Simulation summary

Within r2SCAN+U, Cu3CrF12 [C2/c] is found to have a D_calc of 4.21 g/cm³ and an energy relative to competing phases of 12 meV per atom.